Calculated properties

Q: What does HSE06 + spin-orbit coupling give for rhombohedral Sb4Se3 (R-3m, No. 166)?
A: The undoped Seebeck coefficient (a, 300 K) is 35 μV/K and the undoped Seebeck coefficient (a, 600 K) is 38 μV/K.

Task: estimate the HSE06 + spin-orbit coupling result for monoclinic InZnAgSe3 (Cm, No. 8).
Answer: undoped Seebeck coefficient (best conducting, 600 K) -207 μV/K, undoped Seebeck coefficient (best conducting, 900 K) -122 μV/K, undoped Seebeck coefficient (second, 600 K) -677 μV/K, undoped Seebeck coefficient (second, 900 K) -466 μV/K, undoped Seebeck coefficient (third, 600 K) -799 μV/K and undoped Seebeck coefficient (third, 900 K) -548 μV/K